Computed values

Compound  Space group  Case  Method  Remark  Result
BaAuAl2Sn  I4mm  -  r2SCAN  -  elastic constant (C11) 104 GPa; elastic constant (C12) 40.9 GPa; elastic constant (C13) 45.7 GPa; elastic constant (C33) 81.6 GPa; elastic constant (C44) 41.5 GPa; elastic constant (C66) 37.5 GPa
rutile O2Ti  P42/mnm, #136  Al_{Ti}–Mg_{Ti} center  HSE06  sensitive to the host's soft mode  metastable transition level above valence band (0/-1) 0.70 eV; metastable transition level below conduction band (0/-1) 2.68 eV; metastable transition level above valence band (-1/-2) 0.71 eV; metastable transition level below conduction band (-1/-2) 2.68 eV; metastable transition level above valence band (-2/-3) 0.30 eV; metastable transition level below conduction band (-2/-3) 3.08 eV
AgCu2Pt  Ama2, #40  -  HSE06  -  calculated band gap 0.00 eV
Bi7La3  -  (010)-oriented film, around 13 angstroms thick, outermost bismuth swapped out for tin  rev-vdW-DF2  -  work function 3.45 eV
SrCaZn2F8  I-4  at 300 K  r2SCAN  -  frequency below which heat is carried (50%) 44 cm-1; frequency below which heat is carried (90%) 184 cm-1
BGeLaO5 stillwellite  P31, #144  at T = 300 K  r2SCAN  -  frequency below which heat is carried in 100 nm grains (50%) 67 cm-1; frequency below which heat is carried in 100 nm grains (90%) 472 cm-1
Y2VO5  C2/c  neutral O vacancy, site 8f at 0.19 0.16 0.67, O-rich  r2SCAN+U  -  change of net moment 2 μB
cubic Y2O3  Ia-3  As on O's site  r2SCAN with HSE06 band edges  further charges may be stable  zero phonon line (hole capture at charge -1) 3.39 eV; relaxation energy (hole capture at charge -1) 0.98 eV; mean phonon energy (hole capture at charge -1) 51 meV; lower bound on the Huang Rhys factor (hole capture at charge -1) 19.2; classical barrier to nonradiative capture (hole capture at charge -1) 1.48 eV; emission peak if radiative (hole capture at charge -1) 2.41 eV
Cr4PtW  F-43m, #216  -  r2SCAN  -  plasma frequency 3.68 eV; rms Fermi velocity 2.34 ×10⁵ m/s; resistivity times mean free path 9.63 ×10⁻¹⁶ Ω m²
As2La2Sc  P4/mbm, #127  -  r2SCAN+rVV10  -  states at the Fermi level 0.81 per eV per atom
DyO6RhSr3  R-3c, #167  -  r2SCAN+rVV10  -  shear modulus 69 GPa; Young's modulus 174 GPa
Cu2Mo(NH3)4(CN)8  Fdd2, #43  -  HSE06  -  calculated band gap 2.97 eV